Simulation summary

r²SCAN predicts that YGa2Ge2 [P-3m1] has an yttrium 4d occupation number per atom of 2.0, a barycentre of the filled part of the Y 4d band referenced to the Fermi energy of -2.93 eV, a gallium 4s occupation number per atom of 1.1, a barycentre of the filled part of the Ga 4s band referenced to the Fermi energy of -6.78 eV, a gallium 4p occupation number per atom of 1.9 and a barycentre of the filled part of the Ga 4p band referenced to the Fermi energy of -4.61 eV.